- hexagonal Fe1 Nb4 S8(0001) surface [P6<sub>3</sub>/mmc]: DFT (r2SCAN) (remark: on (0001), next to Fe) DFT-r2SCAN reaction barrier for CO<sub>2</sub> dissociation starting from the free molecule and clean surface 1.089 eV, ΔE‡_diss(CO<sub>2</sub>*, r²SCAN) 1.62 eV, energy of the CO<sub>2</sub> dissociation transition state with the r2SCAN functional 1.09 eV, DFT-r2SCAN energy of side-by-side CO<sub>2</sub> dissociation products 0.80 eV